Simulation summary

| formula | theory | remark | result |
|---|---|---|---|
| amorphous Sn58Ga30W12 oxide | r2SCAN+rVV10 | a learned potential made the glass | average Born effective charge of Ga 3.17 e; average Born effective charge of O -2.08 e; average Born effective charge of Sn 4.22 e; average Born effective charge of W 5.61 e |
| amorphous Ge37Se63 | r2SCAN+rVV10 | a learned potential made the glass | average Born effective charge of Ge 2.35 e; average Born effective charge of Se -1.38 e |